DFT results

[DFT-r2SCAN] ZnGa2Sn2 (space group P4/mbm): width of the hyperbolic frequency range = 0.00 eV, avg. Im ε_inter for λ from 800 to 2500 nm = 101
[DFT-r2SCAN] TiAg3 (space group P4/nmm): width of the hyperbolic frequency range = 0.00 eV, avg. Im ε_inter for λ from 800 to 2500 nm = 41